We ran r²SCAN on intermetallic Ba5Ag2Bi (I4/mcm) and found that its net spin magnetisation including spin-orbit coupling is 0.36 μB per formula unit.

When Sc12Co5Sb (Immm) is calculated with r²SCAN, the net spin magnetisation including spin-orbit coupling is 0.18 μB per formula unit.

When intermetallic ScNi8Au3 (R3m) is calculated with r²SCAN, the net spin magnetisation including spin-orbit coupling is 3.48 μB per formula unit.

When the strontium bismuth antimonide Sr10Bi3Sb3 (P-62m) is calculated with r2SCAN+rVV10, the net spin magnetisation including spin-orbit coupling is 1.91 μB per formula unit.